DFT results

compound; symmetry; method; result
Hf4Ru5In intermetallic; P4/mmm, tetragonal; r²SCAN; "Hf 5d partial density of states at the Fermi level per eV per Hf atom 0.11; Ru 4d partial density of states at the Fermi level per eV per Ru atom 0.18; In 5s partial density of states at the Fermi level per eV per In atom 0.005; In 5p partial density of states at the Fermi level per eV per In atom 0.18"
Nb5ZnB2 (niobium zinc boride); I4/mcm, tetragonal; r²SCAN; "abs(CQ) for B 0.466 MHz; highest ν_NQR(B) 0.235 MHz"